Computed values

## Dy₂Au₂In(201) surface (space group P4/mbm), Au termination above Dy
DFT (r2SCAN) results
surface energy γ: 1.1 J m-2

## K₂NdSmS₄ (space group P2/m)
r2SCAN+rVV10 results
CBM effective mass: 0.58 m₀

## WMo₃Te₂S₆ (space group P-6m2), electrons
r2SCAN + spin-orbit coupling results
remark: The undoped crystal's own electrons and holes change the coefficient by 10 μV/K or more up to 10²⁰ per cm³ at 300 K, up to 10²⁰ at 600 K and up to 10²¹ at 900 K, and the second set's often at heavier doping and lower temperature too. Those values, of which some even have their sign reversed, hang on the overlap, and on giving electrons and holes the same relaxation time. r2SCAN can close a real gap
S at carrier concentration 1e+18 cm⁻³ and T = 300 K: 20 μV/K
S at carrier concentration 1e+19 cm⁻³ and T = 300 K: 19 μV/K
S at carrier concentration 1e+20 cm⁻³ and T = 300 K: -1 μV/K
S at carrier concentration 1e+21 cm⁻³ and T = 300 K: -25 μV/K

## Ag2SnTe2S (space group Cmc21), interstitial H
r2SCAN+rVV10 with HSE06 band edges results
remark: further charges may be stable
(-1/+1) defect level above the top of the valence band: 0.42 eV
(-1/+1) defect level below the bottom of the conduction band: 0.17 eV

## SrCoO₂ (space group P3₁21)
PBEsol+DMFT results
calculated E_gap: 2.7 eV

## RbPaF₆ (space group Cmme), holes
HSE06 + spin-orbit coupling results
remark: The holes are so heavy that they may hop rather than move in bands, which the calculation assumes
S at carrier concentration 1e+18 cm⁻³ and T = 300 K: 773 μV/K
S at carrier concentration 1e+19 cm⁻³ and T = 300 K: 575 μV/K
S at carrier concentration 1e+20 cm⁻³ and T = 300 K: 376 μV/K
S at carrier concentration 1e+21 cm⁻³ and T = 300 K: 178 μV/K

## Li2SrGeO4 (space group I-42m)
Boltzmann equation in r2SCAN results
Wigner coherence term as a fraction of the total lattice thermal conductivity at 300 K (r2SCAN, Boltzmann transport): 5.28 %
highest-to-lowest directional ratio of lattice thermal conductivity κl at 300 K obtained by solving the BTE with r2SCAN force constants: 1.17
minimum over directions of the r2SCAN lattice thermal conductivity (LTC) at 300 K: 4.93 W/m·K
average phonon broadening relative to mode frequency at 300 K from the BTE with the r2SCAN functional: 2.20 %
directionally averaged lattice thermal conductivity κL at 300 K from the r2SCAN phonon BTE: 5.49 W/m·K

## PbBi₄Te₇ (space group P-3m1), holes
r2SCAN + spin-orbit coupling results
remark: The undoped crystal's own electrons and holes change the coefficient by 10 μV/K or more up to 10¹⁹ per cm³ at 300 K, up to 10²⁰ at 600 K and up to 10²⁰ at 900 K, and the second set's often at heavier doping and lower temperature too. Those values hang on the gap, and on giving electrons and holes the same relaxation time. r2SCAN usually makes a gap too narrow. HSE06 gives these bands a gap of 0.07 eV
S at carrier concentration 1e+18 cm⁻³ and T = 300 K: 84 μV/K
S at carrier concentration 1e+19 cm⁻³ and T = 300 K: 254 μV/K
S at carrier concentration 1e+20 cm⁻³ and T = 300 K: 115 μV/K

## Pd₄CuGa (space group Cmmm)
DFT (r2SCAN) results
n(Ga 4p) per atom summed over filled states: 2.1
normalized first moment of the occupied Ga 4p projected density of states about EF: -4.16 eV

## WCoP (space group P2₁/m)
DFT (r2SCAN) results
optical absorption per unit volume of a small spherical particle in water between 400 and 700 nm: 11 μm²/μm³
optical absorption per unit volume of a small spherical particle in water between 700 and 1350 nm: 4.1 μm²/μm³

## Mg₄Cu₂Zn(0001) surface (space group R-3m), slab thickness = 14.1 Å
N12 results
surface energy γ: 1.0 J m-2

## ThNI (space group P4/nmm), Vac_Th defect
r2SCAN+rVV10 with HSE06 band edges results
(+1/+2) defect level above the top of the valence band: 1.32 eV
(+1/+2) defect level below the bottom of the conduction band: 2.39 eV
(-4/+1) defect level above the top of the valence band: 1.66 eV
(-4/+1) defect level below the bottom of the conduction band: 2.06 eV

## Ag₃Au₃Sn₂ (space group R3m)
DFT-PBEsol results
cell volume per atom: 19 Å3/atom

## Nd₂Cu₂O₂SeS (space group P4mm)
DFT (r2SCAN) results
energy separation between the two highest valence bands: 0.00 eV

## SrPd2InGa2 (space group P-3m1)
DFT (r2SCAN) results
real part ε1 of the complex permittivity for 633 nm light: -5.1
imaginary part of the dielectric function at 633 nm: 12

## Sb₃AsO₂S₄ (space group Cm)
HSE06+D3(BJ) results
remark: doubtful: it relaxed to a cell whose proportions differ from the given one's by over 8%
CBM effective mass: 0.26 m₀

## TlAg₃HfS₄ (space group P-43m)
r2SCAN+rVV10 results
n(Tl 6s) per atom summed over filled states: 1.9
mean energy of the filled thallium 6s states measured from the valence band edge: -4.08 eV
n(Tl 6p) per atom summed over filled states: 0.9
n(Ag 4d) per atom summed over filled states: 9.8
mean energy of the filled silver 4d states measured from the valence band edge: -3.26 eV
n(Hf 5d) per atom summed over filled states: 3.0

## SrCaSe2 (space group P4/nmm), Li on Ca's site, in the growth that favours it most
r2SCAN+rVV10 with HSE06 band edges results
remark: further charges may be stable
formation energy ΔEf with the Fermi level at the center of the bandgap: 0.16 eV

## Na3NpSn2Se6 (space group C2/m)
r2SCAN+rVV10 results
formation energy from the elements: -1.1 eV/atom

## Y₂Co₆Al₃B (space group P-6m2), uniaxial strain ε = -3% along [0001]
DFT-PBEsol results
mean density of states in a window of roughly ±0.4 eV centred on EF: 0.958 states/eV per atom
largest on-site spin moment: 0.000 μ_B
uniaxial stress (+ tensile, − compressive): -4.265 GPa

## C₄H₅O₂N₃ (space group P2₁)
r2SCAN+rVV10 results
mean C Bader volume: 7.6 Å3
mean H Bader volume: 3.1 Å3
mean O Bader volume: 16.5 Å3
mean N Bader volume: 13.2 Å3

## Nd (0001)/GeSb₂Te₄ (0001)
r2SCAN+rVV10 results
shortest distance across the interface: 2.93 angstrom
interfacial dipole shift: -1.12 eV

## Y2VO4(PO4) (space group I-4m2), (110) surface, ending in 2 O over YP, from the bulk band edges
DFT (r2SCAN) results
surface EA: 4.5 eV

## Fe₂Ga (space group P6₃/mmc)
DFT (r2SCAN) results
n(Fe 3d) per atom summed over filled states: 6.7
normalized first moment of the occupied Fe 3d projected density of states about EF: -2.84 eV
n(Ga 4s) per atom summed over filled states: 1.3
normalized first moment of the occupied Ga 4s projected density of states about EF: -7.62 eV
n(Ga 4p) per atom summed over filled states: 2.8
normalized first moment of the occupied Ga 4p projected density of states about EF: -3.84 eV